Computed values

compound, space group, method, result
W3Cr13, Amm2, r²SCAN, states at the Fermi level per eV per atom of its element (W 5d) 0.12; states at the Fermi level per eV per atom of its element (Cr 3d) 0.11
CuGaNi14, Amm2, r²SCAN, states at the Fermi level per eV per atom of its element (Ni 3d) 1.09; states at the Fermi level per eV per atom of its element (Cu 3d) 0.19; states at the Fermi level per eV per atom of its element (Ga 4s) 0.094; states at the Fermi level per eV per atom of its element (Ga 4p) 0.23
Al2Au4CaSc, R-3m, r²SCAN, states at the Fermi level per eV per atom of its element (Ca 3d) 0.32; states at the Fermi level per eV per atom of its element (Sc 3d) 0.79; states at the Fermi level per eV per atom of its element (Au 5d) 0.076; states at the Fermi level per eV per atom of its element (Al 3p) 0.41
Au3C3Nb2V4, C2/c, r²SCAN, states at the Fermi level per eV per atom of its element (Nb 4d) 0.90; states at the Fermi level per eV per atom of its element (V 3d) 1.24; states at the Fermi level per eV per atom of its element (Au 5d) 0.19; states at the Fermi level per eV per atom of its element (C 2p) 0.077
InPt12Sn3, P4/mmm, r²SCAN, states at the Fermi level per eV per atom of its element (Pt 5d) 0.50; states at the Fermi level per eV per atom of its element (In 5s) 0.001; states at the Fermi level per eV per atom of its element (In 5p) 0.020; states at the Fermi level per eV per atom of its element (Sn 5s) 0.00; states at the Fermi level per eV per atom of its element (Sn 5p) 0.031
BPtV, Cmcm, r²SCAN, states at the Fermi level per eV per atom of its element (V 3d) 1.07; states at the Fermi level per eV per atom of its element (Pt 5d) 0.47; states at the Fermi level per eV per atom of its element (B 2p) 0.070
Pt3WZn2, P4/mmm, r²SCAN, states at the Fermi level per eV per atom of its element (W 5d) 0.93; states at the Fermi level per eV per atom of its element (Pt 5d) 0.26; states at the Fermi level per eV per atom of its element (Zn 3d) 0.010
Y3Zn9Si2, Immm, r²SCAN, states at the Fermi level per eV per atom of its element (Y 4d) 0.80; states at the Fermi level per eV per atom of its element (Zn 3d) 0.010; states at the Fermi level per eV per atom of its element (Si 3p) 0.17
PdSbTi, P-62m, r²SCAN, states at the Fermi level per eV per atom of its element (Ti 3d) 0.30; states at the Fermi level per eV per atom of its element (Pd 4d) 0.026; states at the Fermi level per eV per atom of its element (Sb 5s) 0.002; states at the Fermi level per eV per atom of its element (Sb 5p) 0.022
Mg2CuAl3, P63/mmc, r²SCAN, states at the Fermi level per eV per atom of its element (Cu 3d) 0.10; states at the Fermi level per eV per atom of its element (Al 3p) 0.29
Fe2La3Sn7, Cmmm, r²SCAN, states at the Fermi level per eV per atom of its element (La 5d) 0.53; states at the Fermi level per eV per atom of its element (La 4f) 0.11; states at the Fermi level per eV per atom of its element (Fe 3d) 0.95; states at the Fermi level per eV per atom of its element (Sn 5s) 0.058; states at the Fermi level per eV per atom of its element (Sn 5p) 0.29
In3Bi, P4/mmm, r2SCAN+rVV10, states at the Fermi level per eV per atom of its element (In 5s) 0.19; states at the Fermi level per eV per atom of its element (In 5p) 0.21; states at the Fermi level per eV per atom of its element (Bi 6s) 0.031; states at the Fermi level per eV per atom of its element (Bi 6p) 0.75
MoNbS8Ta2, Pmm2, r2SCAN+rVV10, states at the Fermi level per eV per atom of its element (Ta 5d) 0.49; states at the Fermi level per eV per atom of its element (Nb 4d) 0.18; states at the Fermi level per eV per atom of its element (Mo 4d) 0.81; states at the Fermi level per eV per atom of its element (S 3p) 0.070
Au3CuPt, C2/c, r²SCAN, states at the Fermi level per eV per atom of its element (Pt 5d) 0.40; states at the Fermi level per eV per atom of its element (Cu 3d) 0.10; states at the Fermi level per eV per atom of its element (Au 5d) 0.11
Y2Rh2Pd, P4/mbm, r²SCAN, states at the Fermi level per eV per atom of its element (Y 4d) 0.22; states at the Fermi level per eV per atom of its element (Rh 4d) 0.37; states at the Fermi level per eV per atom of its element (Pd 4d) 0.25
InSc5, Cm, r²SCAN, states at the Fermi level per eV per atom of its element (Sc 3d) 0.73; states at the Fermi level per eV per atom of its element (In 5s) 0.018; states at the Fermi level per eV per atom of its element (In 5p) 0.27
Au2Ga2Sr, P4/nmm, r²SCAN, states at the Fermi level per eV per atom of its element (Sr 4d) 0.49; states at the Fermi level per eV per atom of its element (Au 5d) 0.098; states at the Fermi level per eV per atom of its element (Ga 4s) 0.053; states at the Fermi level per eV per atom of its element (Ga 4p) 0.53
NiRh2Te2, Ibam, r²SCAN, states at the Fermi level per eV per atom of its element (Ni 3d) 0.26; states at the Fermi level per eV per atom of its element (Rh 4d) 0.45; states at the Fermi level per eV per atom of its element (Te 5s) 0.029; states at the Fermi level per eV per atom of its element (Te 5p) 0.19
La3Se8Y5, R-3m, r2SCAN+rVV10, states at the Fermi level per eV per atom of its element (La 5d) 0.81; states at the Fermi level per eV per atom of its element (La 4f) 0.23; states at the Fermi level per eV per atom of its element (Y 4d) 0.75; states at the Fermi level per eV per atom of its element (Se 4p) 0.072
Ag4MgSrZn2, R-3m, r²SCAN, states at the Fermi level per eV per atom of its element (Sr 4d) 0.78; states at the Fermi level per eV per atom of its element (Ag 4d) 0.037; states at the Fermi level per eV per atom of its element (Zn 3d) 0.006
Sc2MgRh2, Immm, r²SCAN, states at the Fermi level per eV per atom of its element (Sc 3d) 0.65; states at the Fermi level per eV per atom of its element (Rh 4d) 0.28
manganese diphosphide, Pnnm, r²SCAN, states at the Fermi level per eV per atom of its element (Mn 3d) 0.70; states at the Fermi level per eV per atom of its element (P 3p) 0.084
B8Mn3Mo3, Pmm2, r²SCAN, states at the Fermi level per eV per atom of its element (Mo 4d) 0.64; states at the Fermi level per eV per atom of its element (Mn 3d) 0.66; states at the Fermi level per eV per atom of its element (B 2p) 0.086
hcp elemental cadmium, -, r²SCAN, states at the Fermi level per eV per atom of its element (Cd 4d) 0.003